Computed values

Calculations on Ni3B [Pnma] with a learned potential, quasi-harmonic to first order, on a structure that the potential relaxed and DFT didn't yield a mean linear thermal expansion at 300 K by a learned potential of 10.1 10⁻⁶/K, a mean linear thermal expansion from 300 to 1000 K by a learned potential of 11.3 10⁻⁶/K, a mean Grüneisen parameter at 300 K by a learned potential of 1.82, a thermal pressure coefficient at 300 K by a learned potential of 6.81 MPa/K, a thermal expansion along a at 300 K by a learned potential of 12.2 10⁻⁶/K and a thermal expansion along b at 300 K by a learned potential of 9.2 10⁻⁶/K.